{"formula": "TeSeO4", "sg": "Cc, monoclinic", "xc": "r2SCAN", "remark": "signs depend on the cell's orientation", "SHG coefficient d11 [pm/V]": 9.67, "SHG coefficient d33 [pm/V]": -6.64, "SHG coefficient d13 [pm/V]": -3.76, "SHG coefficient d32 [pm/V]": 2.67, "SHG coefficient d12 [pm/V]": -1.87, "SHG coefficient d31 [pm/V]": -0.35}
{"formula": "Ca2ZnP2", "sg": "Cmc21, orthorhombic", "xc": "r2SCAN", "remark": "signs depend on the cell's orientation", "SHG coefficient d33 [pm/V]": -13.3, "SHG coefficient d32 [pm/V]": -5.53, "SHG coefficient d31 [pm/V]": 3.65}